Computed values

We ran PBEsol+DMFT on cubic Ni$_{4}$N (+1.2% biaxial strain in the (001) plane) and found that its Sommerfeld parameter γ is 28.260 mJ/(mol K²). We ran DFT-r2SCAN on Y$_{3}$Mn$_{2}$N$_{6}$ (space group I4/mmm, No. 139) and found that its energy above the hull (EAH) is 104 meV per atom, its cohesive energy (E$_{coh}$) is 5.50 eV atom⁻¹, its density of states at the Fermi level is 0.25 per eV per atom, its γ$_{band}$ is 6.4 mJ/(mol K²) and its mass density is 5.79 g/cm^3. We ran DFT-r2SCAN on Ti$_{3}$In$_{5}$ (space group Pmmm, No. 47) and found that its energy above the hull (EAH) is 68 meV per atom, its cohesive energy (E$_{coh}$) is 3.44 eV atom⁻¹, its density of states at the Fermi level is 0.46 per eV per atom, its γ$_{band}$ is 8.72 mJ/(mol K²) and its mass density is 7.42 g/cm^3. We ran DFT-r2SCAN on La2Ni3AgSn4 (space group P-4m2) and found that its energy above the hull (EAH) is 34 meV per atom, its cohesive energy (E$_{coh}$) is 4.32 eV atom⁻¹, its density of states at the Fermi level is 0.50 per eV per atom, its γ$_{band}$ is 11.8 mJ/(mol K²), its mass density is 8.11 g/cm^3 and its ΔH$_{f}$ (incl. SOC) is -0.544 eV atom⁻¹. We ran DFT-r2SCAN on Fe2CoZnN (space group P4/mmm) and found that its energy above the hull (EAH) is 81 meV per atom, its cohesive energy (E$_{coh}$) is 4.14 eV atom⁻¹, its density of states at the Fermi level is 0.54 per eV per atom, its γ$_{band}$ is 6.30 mJ/(mol K²) and its mass density is 7.73 g/cm^3. When Zr$_{3}$Rh$_{2}$PtZn$_{3}$ (space group P-62m, No. 189) is calculated with DFT-r2SCAN, the energy above the hull (EAH) is 44 meV per atom, the cohesive energy (E$_{coh}$) is 4.98 eV atom⁻¹, the density of states at the Fermi level is 0.70 per eV per atom, the γ$_{band}$ is 14.85 mJ/(mol K²), the mass density is 9.47 g/cm^3 and the ΔH$_{f}$ (incl. SOC) is -0.746 eV atom⁻¹. We ran DFT-r2SCAN on YNi$_{5}$As$_{2}$ (space group Immm, No. 71) and found that its energy above the hull (EAH) is 66 meV per atom, its cohesive energy (E$_{coh}$) is 4.65 eV atom⁻¹, its density of states at the Fermi level is 0.69 per eV per atom, its γ$_{band}$ is 12.96 mJ/(mol K²) and its mass density is 7.97 g/cm^3. We ran PBEsol+DMFT on Sc4FeTe (space group C2/c) and found that its Sommerfeld parameter γ is 10.944 mJ/(mol K²). We ran a learned potential, harmonic, at constant volume, without any electrons' part, on a structure that the potential relaxed and DFT didn't on NaBeP (space group P6$_{3}$/mmc, No. 194) and found that its constant-volume heat capacity C$_{V}$ at 298 K (MLIP, harmonic approximation) is 60.3 J/(mol K). When RhSeF (space group C2/m, No. 12) is calculated with r2SCAN+rVV10, the vibrational entropy at 50 K is 7.2 J/(mol K), the vibrational entropy at 100 K is 22.8 J/(mol K), the vibrational entropy at 200 K is 56.4 J/(mol K), the vibrational entropy at 298 K is 81.9 J/(mol K), the vibrational entropy at 600 K is 131.1 J/(mol K) and the vibrational entropy at 1000 K is 168.6 J/(mol K). We ran r2SCAN+rVV10 on a-Nb$_{19.7}$Ti$_{4.1}$W$_{3.2}$Si$_{2}$O$_{71}$ (remark: a learned potential made the glass; the cells have voids) and found that its S$_{vib}$(300 K) is 2.32 k_B per atom and its E$_{ZPE}$ is 74.6 meV per atom. When Zn3GaN3 (space group P21/c) is calculated with PET-MAD, harmonic, on a structure that the potential relaxed and DFT didn't, the MLIP ratio of the top to the bottom of the first phonon gap (1 if gapless) is 1.03, the vibrational zero-point energy calculated with a machine learning force field is 58.8 meV per atom and the vibrational entropy at 298 K from a machine-learning potential is 163.1 J/(mol K). When Ti$_{3}$Cu$_{5}$ (space group P4/mmm, No. 123) is calculated with PBEsol+DMFT, the Sommerfeld parameter γ is 29.280 mJ/(mol K²). When Hf$_{6}$ON (space group R-3, No. 148) is calculated with DFT-r2SCAN, the C$_{V}$ at 50 K is 59.2 J/(mol K), the C$_{V}$ at 100 K is 116.8 J/(mol K), the C$_{V}$ at 200 K is 160.0 J/(mol K), the C$_{V}$ at 298 K is 177.6 J/(mol K), the C$_{V}$ at 600 K is 193.6 J/(mol K) and the C$_{V}$ at 1000 K is 197.6 J/(mol K). We ran r2SCAN+rVV10 on a-GeSbTe (atomic ratio Ge:Sb:Te = 9:29:62) (remark: a learned potential made the glass) and found that its S$_{vib}$(300 K) is 6.00 k_B per atom and its E$_{ZPE}$ is 17.5 meV per atom. When the Pd$_{5}$In$_{3}$ intermetallic is calculated with DFT-r2SCAN, the volumetric change from elements to compound is -12.8 %, the Δ$_{f}$H is -454.4 kJ/mol and the energy above competing phases is -10.4 kJ/mol. We ran DFT-r2SCAN on Ti$_{3}$Mn (space group P4/mmm, No. 123) and found that its energy above the hull (EAH) is 49 meV per atom, its cohesive energy (E$_{coh}$) is 4.33 eV atom⁻¹, its density of states at the Fermi level is 0.84 per eV per atom, its γ$_{band}$ is 7.92 mJ/(mol K²) and its mass density is 5.40 g/cm^3. We ran DFT-r2SCAN on ScNiC$_{2}$ (space group Amm2, No. 38) and found that its lowest optical-branch frequency at the BZ center (negative for an imaginary mode) is 218.5 cm^-1, its average linear thermal expansion coefficient at room temperature is 8.116 10⁻⁶/K, its average Grüneisen parameter at room temperature is 1.419, its isobaric heat capacity at room temperature is 74.48 J/(mol K) and its entropy (298.15 K) is 71.12 J/(mol K). When Pt$_{4}$SO$_{3}$ (space group I-42m, No. 121) is calculated with DFT-PBEsol, the average linear thermal expansion coefficient at room temperature is 4.665 10⁻⁶/K, the average Grüneisen parameter at room temperature is 1.026, the isobaric heat capacity at room temperature is 161.36 J/(mol K) and the entropy (298.15 K) is 193.84 J/(mol K). We ran DFT-r2SCAN on Mg$_{2}$MnTi$_{3}$S$_{8}$ (space group R-3m, No. 166) and found that its energy above the hull (EAH) is 67 meV per atom, its cohesive energy (E$_{coh}$) is 4.66 eV atom⁻¹, its density of states at the Fermi level is 0.33 per eV per atom, its γ$_{band}$ is 10.9 mJ/(mol K²) and its mass density is 3.00 g/cm^3. We ran DFT-PBEsol on C16 Al$_{2}$Cu and found that its average linear thermal expansion coefficient at room temperature is 14.86 10⁻⁶/K, its average Grüneisen parameter at room temperature is 1.818, its isobaric heat capacity at room temperature is 70.92 J/(mol K) and its entropy (298.15 K) is 84.00 J/(mol K). In the lab, it shows a linear thermal expansion coefficient of 16.1 10⁻⁶/K and a heat capacity of 73.56 J/(mol K) (290 to 373 K, mean over 17-100 C). When SrMnSbF (space group P4/nmm, No. 129) is calculated with DFT-r2SCAN, the C$_{V}$ at 50 K is 32.4 J/(mol K), the C$_{V}$ at 100 K is 66.4 J/(mol K), the C$_{V}$ at 200 K is 88.8 J/(mol K), the C$_{V}$ at 298 K is 94.4 J/(mol K), the C$_{V}$ at 600 K is 98.4 J/(mol K) and the C$_{V}$ at 1000 K is 99.2 J/(mol K). When W$_{3}$Mn (space group Pm-3n, No. 223) is calculated with DFT-r2SCAN, the energy above the hull (EAH) is 139 meV per atom, the cohesive energy (E$_{coh}$) is 6.64 eV atom⁻¹, the density of states at the Fermi level is 0.69 per eV per atom, the γ$_{band}$ is 6.48 mJ/(mol K²), the mass density is 16.61 g/cm^3 and the ΔH$_{f}$ (incl. SOC) is 0.154 eV atom⁻¹. When LaMg$_{4}$Cu$_{2}$ (space group P4$_{2}$/mnm, No. 136) is calculated with DFT-r2SCAN, the energy above the hull (EAH) is 28 meV per atom, the cohesive energy (E$_{coh}$) is 2.77 eV atom⁻¹, the density of states at the Fermi level is 0.47 per eV per atom, the γ$_{band}$ is 7.70 mJ/(mol K²) and the mass density is 4.09 g/cm^3. We ran DFT-r2SCAN on NiRh$_{2}$Ir$_{9}$ (space group P4/mmm, No. 123) and found that its energy above the hull (EAH) is 40 meV per atom, its cohesive energy (E$_{coh}$) is 6.62 eV atom⁻¹, its density of states at the Fermi level is 1.00 per eV per atom, its γ$_{band}$ is 28.2 mJ/(mol K²), its mass density is 19.87 g/cm^3 and its ΔH$_{f}$ (incl. SOC) is 0.007 eV atom⁻¹. We ran DFT-r2SCAN on Zr$_{4}$RhAg (space group P4/mmm, No. 123) and found that its energy above the hull (EAH) is 0.0 meV per atom, its cohesive energy (E$_{coh}$) is 5.53 eV atom⁻¹, its density of states at the Fermi level is 0.60 per eV per atom, its γ$_{band}$ is 8.52 mJ/(mol K²) and its mass density is 7.83 g/cm^3. We ran PBEsol+DMFT on Co$_{2}$Si (space group P-62m, No. 189) and found that its Sommerfeld parameter γ is 20.049 mJ/(mol K²). When CsMn$_{4}$S$_{8}$ (space group R-3m, No. 166) is calculated with r2SCAN+rVV10, the energy above the hull (EAH) is 0.0 meV per atom, the cohesive energy (E$_{coh}$) is 3.95 eV atom⁻¹, the density of states at the Fermi level is 0.29 per eV per atom, the γ$_{band}$ is 8.8 mJ/(mol K²) and the mass density is 3.01 g/cm^3. We ran DFT-PBEsol on LaInS$_{2}$ (space group R-3m, No. 166) and found that its lowest optical-branch frequency at the BZ center (negative for an imaginary mode) is 48.48 cm^-1, its mean high-frequency relative permittivity is 8.190, its average linear thermal expansion coefficient at room temperature is 18.72 10⁻⁶/K, its average Grüneisen parameter at room temperature is 1.705, its isobaric heat capacity at room temperature is 98.56 J/(mol K) and its entropy (298.15 K) is 168.00 J/(mol K). When TaWMoSi$_{6}$ (space group Fmm2, No. 42) is calculated with PBEsol+DMFT, the Sommerfeld parameter γ is 6.102 mJ/(mol K²). We ran r2SCAN+rVV10 on Ba$_{2}$MgBiSb (space group Cmc2$_{1}$, No. 36) and found that its vibrational entropy at 50 K is 46.5 J/(mol K), its vibrational entropy at 100 K is 106.5 J/(mol K), its vibrational entropy at 200 K is 184.0 J/(mol K), its vibrational entropy at 298 K is 231.5 J/(mol K), its vibrational entropy at 600 K is 317.5 J/(mol K) and its vibrational entropy at 1000 K is 381.0 J/(mol K). When TaCl$_{4}$F (space group I-4, No. 82) is calculated with r2SCAN+rVV10, the vibrational entropy at 50 K is 37.8 J/(mol K), the vibrational entropy at 100 K is 84.6 J/(mol K), the vibrational entropy at 200 K is 156.6 J/(mol K), the vibrational entropy at 298 K is 208.2 J/(mol K), the vibrational entropy at 600 K is 306.6 J/(mol K) and the vibrational entropy at 1000 K is 381.6 J/(mol K).